Computed values

1. EuMg3SiN4 (I41/a): r²SCAN conventional cell volume (144 atoms) 1787 Å³
2. WMoRuCo (Pmm2): PBEsol conventional cell volume 54.52 Å³, number of atoms in the cell 4, volume per atom 13.63 Å³
3. cubic CaTiO3: SevenNet-l3i5+D3(BJ) (machine-learned potential) conventional cell volume (5 atoms) 57.62 Å³
4. BeAg2SnS4 (I-4): r²SCAN conventional cell volume 339.3 Å³, number of formula units Z 2, volume per atom 21.21 Å³